1. MoNSeO7 [P-1]: r²SCAN+rVV10 D_calc 3.83 g/cm³, ΔE vs. competing phases 13 meV per atom, cohesive energy Ec 4.46 eV per atom
2. KV6S8 [P-3]: r2SCAN D_calc 3.77 g/cm³, cohesive energy Ec 4.82 eV per atom
3. In4Se3 [Pnnm]: PBEsol D_calc 6.11 g/cm³, ΔE vs. competing phases 9 meV per atom, density of states at the Fermi level 0.00 per eV per atom
4. MnTe2 [P-3m1]: r²SCAN+U D_calc 6.12 g/cm³, ΔE vs. competing phases 121 meV per atom, density of states at the Fermi level 0.44 per eV per atom [measured: MnTe2 (Pa-3): density 6.15 g/cm³ (from lattice constant)]
5. ReGaSi [I4mm]: r2SCAN D_calc 11.54 g/cm³, cohesive energy Ec 5.29 eV per atom
6. VPd7 [I4/mmm]: r2SCAN D_calc 11.2 g/cm³
7. PtPd4Zn5 [P4/mmm]: r2SCAN D_calc 11.23 g/cm³, mean nearest-neighbour distance 2.631 angstrom, lattice parameter along the a axis 3.092 angstrom, cell length c 14.66 angstrom, average Pt-site bond length (8 nearest neighbors) 2.636 angstrom
8. MgScZrN3 [C2/m]: r2SCAN D_calc 4.90 g/cm³, ΔE vs. competing phases 6 meV per atom, cohesive energy Ec 6.09 eV per atom
9. Cu3P [P63cm]: r2SCAN D_calc 7.49 g/cm³ [measured: density 7.15 g/cm³]
10. BaCaMgTe3 [R3m]: r2SCAN D_calc 4.35 g/cm³, ΔE vs. competing phases 108 meV per atom, cohesive energy Ec 3.70 eV per atom
11. Ti10Ge5N18 [Cm]: r2SCAN D_calc 5.12 g/cm³, ΔE vs. competing phases 68 meV per atom, cohesive energy Ec 5.81 eV per atom, density of states at the Fermi level 0.19 per eV per atom
12. amorphous S66.6Sb16Si10Te7.4: a learned potential (remark: the network and its density may be an artifact of the potential) mass density ρm 3.089 g/cm³, atomic number density 35.044 atoms/nm³